DFT results

Task: estimate the r²SCAN+U result for NiLiK2Cl6 in R-3m, no. 166.
Answer: transport spin polarization Pt 100 %

Task: estimate the r²SCAN + SOC result for electrons in the conduction band of BiGa3B4O12 in R32, no. 155.
Answer: thermoelectric power at room temperature and a carrier density of 1e+18 cm⁻³ -724 μV/K, thermoelectric power at room temperature and a carrier density of 1e+19 cm⁻³ -526 μV/K, thermoelectric power at room temperature and a carrier density of 1e+20 cm⁻³ -328 μV/K and thermoelectric power at room temperature and a carrier density of 1e+21 cm⁻³ -131 μV/K

Q: What does r²SCAN+rVV10 give for SbAs2P in R3m, no. 160?
A: The ε2 at 3 eV excluding the intraband (Drude) term is 35 and the ε2 at 5 eV excluding the intraband (Drude) term is 7.5.

Q: What does DD-RSH-CAM give for interstitial H in ZrSiO4 in I41/amd?
A: The (+1/−1) defect level above the top of the valence band is 5.87 eV and the (+1/−1) defect level below the bottom of the conduction band is 2.14 eV.

Q: What does r²SCAN with HSE06's shift give for amorphous germanium-tellurium-selenium (15 at.% Ge, 46 at.% Te and 39 at.% Se) (remark: a learned potential made the glass)?
A: The index of refraction at 1550 nm is 3.621.

Q: What does DFT-r2SCAN give for Pb2K2O3 in I2_13, no. 199?
A: The 2p orbital population per O atom (occupied states) is 5.1 and the DOS-weighted average of E − E_VBM over occupied O 2p states is -2.31 eV.

Q: What does r²SCAN+rVV10 with HSE06 band edges give for the F-43m CdTe(110)/P-3m1 Pr2O2Se(01-11) heterointerface (remark: 4f levels left out)?
A: The barrier height for holes going from CdTe to Pr2O2Se is 0.57 eV and the barrier height for electrons going from Pr2O2Se to CdTe is -1.14 eV.

Task: estimate the DFT-r2SCAN result for Ag5Cl2F3 in C2/m, no. 12.
Answer: electron eff. mass (7° off the (100) normal) 0.33 m0, effective mass of electrons along the crystallographic b axis 0.34 m0 and conduction-band effective mass at 7° from the c axis 0.38 m0

Task: estimate the DFT-r2SCAN result for Mn8Nb3Si in P3m1, no. 156.
Answer: magnetization M 0.00 Bohr magnetons per atom

Q: What does r²SCAN+rVV10 with HSE06 band edges give for a P6/mmm TaB2(0001)/Pbca HfO2(010) Schottky contact (remark: this method failed a lab check: a barrier's change between two metals on one substrate)?
A: The Schottky barrier height for electrons is 1.32 eV and the Schottky barrier height for holes is 4.69 eV.

Q: What does DFT-r2SCAN give for AuCu2Ti2 in P4/mbm, no. 127?
A: The average Bader volume of Ti is 10.3 Å3, the average Bader volume of Cu is 15.2 Å3 and the average Bader volume of Au is 22.7 Å3.

Q: What does HSE06 + SOC give for electrons in the conduction band of CaSb2Te4 in R-3m, no. 166?
A: The peak relaxation-time-normalized power factor at room temperature with S at least 100 μV K⁻¹ in absolute value is 2.2 ×10¹⁰ W/(m K² s) and the peak relaxation-time-normalized power factor at 600 K with S at least 100 μV K⁻¹ in absolute value is 6.1 ×10¹⁰ W/(m K² s).

Task: estimate the DFT-r2SCAN result for HfS2 in P21/c.
Answer: frequency of the lowest Γ-point optical mode (negative values denote imaginary frequencies) 73.73 1/cm, average high-frequency dielectric constant 9.435 and directionally averaged long-wavelength refractive index 3.072
In experiments on HfS2 (CdI2 type, P-3m1), the electronic permittivity is 6.2 (in the basal plane, 298 K, infrared reflectance). In experiments on HfS2 (P-3m1), the refractive index is 2.49.

Q: What does r²SCAN with HSE06 band edges give for N on Se's site in CuZnGaSe3 in Cm (site 2a at 0.16 0 0.42, in the growth that favours it most)?
A: The energy of formation for net charge 0 with the electron chemical potential at the VBM is 2.44 eV and the energy of formation for net charge -1 with the electron chemical potential at the VBM is 2.49 eV.

Q: What does DFT (LDA) give for ordered TaSe0.25S2.75 in Pm, no. 6 (under biaxial strain of +2% in the (010) plane, other dimensions fixed)?
A: The computed band-gap energy is 0.00 eV.

Task: estimate the DFT-r2SCAN result for WBaF6 in Fm-3m, no. 225 (+2% [001] uniaxial strain, lateral dimensions fixed).
Answer: total energy per atom referenced to zero strain 3.032 meV/atom and tension-positive uniaxial stress 1.856 GPa